Computed values

trigonal WNaKBr₆ in P3̄1c by hybrid DFT (HSE06) → theoretical Eg^dir 1.26 eV